Computed values

crystal, symmetry, theory, remark, result
CuAl, Pmmn, EAM (force field), doubtful: it relaxed to a cell whose proportions differ from the given one's by over 8%, unit cell volume (4 atoms) 58.09 Å³; volume per atom 14.52 Å³
BaSrScTaO6, P4/nmm, MACE-MPA-0 (machine-learned potential), -, volume of the unit cell (20 atoms) 280.5 Å³; volume per atom 14.02 Å³
Ba2SrGa2O6, C2/m, PBEsol, -, volume of the unit cell (22 atoms) 374.8 Å³
Ni2 Y1 Zn3, P6/mmm, r2SCAN, -, volume of the unit cell (Z = 1) 90.21 Å³
PtAuPb2, P-3m1, LDA, -, unit cell volume (Z = 1) 92.31 Å³; volume per atom 23.08 Å³
Cd4 Hg2 S3 Se3, P3m1, PBEsol, -, volume of the conventional unit cell 319.2 Å³; number of formula units Z 1; volume per atom 26.60 Å³
Al3 Co1 Ni12, P4/mmm, r2SCAN, -, volume of the unit cell 174.1 Å³; number of formula units Z 1
B5 Ga1 Mg2 Ti2, P-3m1, r2SCAN, -, conventional cell volume (Z = 2) 225.2 Å³; volume per atom 11.26 Å³
LaNa3Te3, R-3, PBEsol, -, volume of the conventional unit cell (hexagonal axes) 1458 Å³; number of formula units Z 6; volume per atom 34.72 Å³
Ga1 Hf2 Sb3, P-4m2, HSE06, -, cell volume (6 atoms) 132.0 Å³
Mo2 Ta1 Ti1, Pmmm, r2SCAN, -, volume of the unit cell (4 atoms) 65.01 Å³; volume per atom 16.25 Å³
Mg2 Pd9 Sc1, R-3m, PBEsol, -, cell volume (hexagonal axes) 597.3 Å³; number of atoms in the cell 36; volume per atom 16.59 Å³
Ga1 In2 N1 Sb2, P3m1, r2SCAN, -, cell volume (6 atoms) 156.1 Å³
Fe2 Ge2 Th1, I4/mmm, r2SCAN, -, unit cell volume 176.3 Å³; number of atoms in the cell 10
ScNiIn, P-62m, LDA, -, unit cell volume 149.6 Å³; number of formula units Z 3; volume per atom 16.62 Å³
Ca7 O48 Pd8 Sn1 Te8, P-3, r2SCANh, -, volume of the conventional unit cell 926.6 Å³; number of formula units Z 1; volume per atom 12.87 Å³